First-principles data

Within r²SCAN+rVV10, In15BSb16 (space group Cm) is found to have a net magnetic moment of 0.00 μB/formula unit.